Q: What does LDA give for ZnCuScMg (F-43m)?
A: The E_f is -0.3 eV atom⁻¹.

Task: estimate the vdW-DF2 result for Tl4InBr5 (I4/m) (remark: doubtful: it includes the strain energy of another functional's geometry).
Answer: E_f -1.2 eV atom⁻¹

Q: What does SevenNet-l3i5 (machine-learned potential) give for Ti2AgNiAl2 (P-6m2)?
A: The E_f is -0.4 eV atom⁻¹.

Task: estimate the r2SCAN+rVV10 result for Pb2As3O6Cl (Pnma).
Answer: E_f -1.4 eV atom⁻¹

Task: estimate the r2SCAN+U result for Ru2Mn2Cu3CaO12 (C2/m).
Answer: E_f -1.5 eV atom⁻¹

Q: What does rVV10 give for a 2D sheet of Sb2OSSe (C2/m) (1 layer)?
A: The E_f is -0.6 eV atom⁻¹.

Task: estimate the r²SCAN result for Zr2CrTl2S6 (C2/m).
Answer: E_f -1.3 eV atom⁻¹

Q: What does r²SCAN give for SnAgCoGe2 (I4/mmm)?
A: The E_f is 0.2 eV atom⁻¹.